Calculated properties

hexagonal Sc3Sn (space group P6_3/mmc, No. 194) | r2SCAN | softest optical mode frequency at q = 0 (negative if unstable) 106.8 cm^-1
rhombohedral KOsF6 (space group R-3, No. 148) | PBEsol | softest optical mode frequency at q = 0 (negative if unstable) 47.67 cm^-1
monoclinic La2Pd4Pt2Si (space group C2/m, No. 12) | PET-OMat-S (machine-learned potential) | softest optical mode frequency at q = 0 (negative if unstable) 50.71 cm^-1
Mg5HgS2Te4 (space group P3m1) | PET-OMat-S (machine-learned potential) | softest optical mode frequency at q = 0 (negative if unstable) 19.29 cm^-1
hexagonal CrP2 (space group P-6m2, No. 187) | r2SCAN | softest optical mode frequency at q = 0 (negative if unstable) 308.0 cm^-1
tetragonal SrMgO2 (space group P4/nmm, No. 129), in the unit cell of BaMgO2 | r2SCAN | softest optical mode frequency at q = 0 (negative if unstable) 45.93 cm^-1 | mean clamped-ion dielectric constant 3.373 | zero-frequency electronic refractive index (directional average) 1.837 | birefringence (ne − no) 0.052
rhombohedral Zn4SSe3 (space group R3m, No. 160) | r2SCAN | softest optical mode frequency at q = 0 (negative if unstable) 45.11 cm^-1 | average κL at room temperature 14.61 W/(m·K) | 300 K lattice thermal conductivity (LTC) transverse to the c axis 15.16 W/(m·K) | mean phonon thermal conductivity κph at room temperature, excluding phonon-isotope scattering 15.33 W/(m·K)
tetragonal TiFe2Al (space group P4/mmm, No. 123) | r2SCAN | softest optical mode frequency at q = 0 (negative if unstable) 202.4 cm^-1
rhombohedral AuSn2 (space group R-3m, No. 166), shear strain of +1.5% between the [11-20] and [0001] directions | HSE06 | softest optical mode frequency at q = 0 (negative if unstable) 100.2 cm^-1
L10 NbIr, -1.5% axial strain along [100] at fixed cross-section | PET-OMAD-S (machine-learned potential) | softest optical mode frequency at q = 0 (negative if unstable) 154.5 cm^-1
BaPbSO6 (space group P312), on the lattice of RaPbSO6 | r2SCAN | softest optical mode frequency at q = 0 (negative if unstable) 81.96 cm^-1
hexagonal MoP, under biaxial strain of -1.5% in the (11-20) plane | HSE06 | softest optical mode frequency at q = 0 (negative if unstable) 434.5 cm^-1
In7As5Sb2 (space group I-4m2) | PET-OMat-S (machine-learned potential) | softest optical mode frequency at q = 0 (negative if unstable) 29.68 cm^-1 | average κL at room temperature 8.085 W/(m·K) | 300 K lattice thermal conductivity (LTC) transverse to the c axis 9.191 W/(m·K) | mean phonon thermal conductivity κph at room temperature, excluding phonon-isotope scattering 8.099 W/(m·K)
monoclinic LiNbF6 (space group C2/m, No. 12) | PBEsol | softest optical mode frequency at q = 0 (negative if unstable) 14.96 cm^-1 | mean clamped-ion dielectric constant 2.132 | zero-frequency electronic refractive index (directional average) 1.460
orthorhombic LaSe2 (space group Immm, No. 71), +2.25% biaxial strain parallel to (010), zero out-of-plane strain | PBEsol | softest optical mode frequency at q = 0 (negative if unstable) -38.97 cm^-1
HfTi2Cu3 (space group P-3m1) | PET-OMat-S (machine-learned potential) | softest optical mode frequency at q = 0 (negative if unstable) 70.46 cm^-1
orthorhombic HfTi2N2 (space group Immm, No. 71), under 7.5 GPa pressure | PET-OMat-S (machine-learned potential) | softest optical mode frequency at q = 0 (negative if unstable) 119.5 cm^-1
tetragonal Cd4ZnSeTe4 (space group I-4m2, No. 119), under biaxial strain of -1.5% in the (001) plane | PBEsol | softest optical mode frequency at q = 0 (negative if unstable) 28.19 cm^-1
tetragonal Cs2MoOBr5 (space group I4mm, No. 107), under biaxial strain of -3% in the (001) plane | PBEsol | softest optical mode frequency at q = 0 (negative if unstable) 13.50 cm^-1
Y6Sb5S (space group C2/m) | PET-MAD-S 1.6 (machine-learned potential) | softest optical mode frequency at q = 0 (negative if unstable) 57.71 cm^-1
RbKLi2Se2 (space group P4mm), +1.5% biaxial strain in the (110) plane | r2SCAN | softest optical mode frequency at q = 0 (negative if unstable) 72.94 cm^-1 | mean clamped-ion dielectric constant 3.711 | zero-frequency electronic refractive index (directional average) 1.927
Ra2ZnSeO6 (space group Fm-3m) | LDA | softest optical mode frequency at q = 0 (negative if unstable) 102.6 cm^-1
tetragonal Mg2PdNi (space group P4/mmm, No. 123) | PET-OMat-S (machine-learned potential) | softest optical mode frequency at q = 0 (negative if unstable) 101.6 cm^-1
PbTi2O5 (space group C2) | PBEsol | softest optical mode frequency at q = 0 (negative if unstable) -41.89 cm^-1 | mean clamped-ion dielectric constant 6.615 | zero-frequency electronic refractive index (directional average) 2.572
orthorhombic MgScTiCSn (space group Pmmm, No. 47), uniaxial [010] strain of +0.75% | HSE03 | softest optical mode frequency at q = 0 (negative if unstable) 124.5 cm^-1
monoclinic CsRbLi3Br5 (space group Cm, No. 8) | PET-OMat-S+D3(BJ) (machine-learned potential) | softest optical mode frequency at q = 0 (negative if unstable) 35.71 cm^-1
rhombohedral PbSiC3 (space group R-3m, No. 166) | rVV10 | softest optical mode frequency at q = 0 (negative if unstable) -519.3 cm^-1
orthorhombic Sc2TiCu3 (space group Cmmm, No. 65) | PBEsol | softest optical mode frequency at q = 0 (negative if unstable) 22.60 cm^-1
tetragonal CoPt2Ni (space group P4/mmm, No. 123) | r2SCAN | softest optical mode frequency at q = 0 (negative if unstable) 104.5 cm^-1
tetragonal BaLaFeO4 (space group I4mm, No. 107) | MACE-MPA-0 (machine-learned potential) | softest optical mode frequency at q = 0 (negative if unstable) 64.09 cm^-1
CdI2-type ZrTe2, +3% axial strain along [11-20] at fixed cross-section | HSE06+D3(BJ) | softest optical mode frequency at q = 0 (negative if unstable) 107.7 cm^-1
tetragonal CrMn2Ni (space group P4/mmm, No. 123), +1.5% axial strain along [100] at fixed cross-section | PET-OMat-S (machine-learned potential) | softest optical mode frequency at q = 0 (negative if unstable) 159.2 cm^-1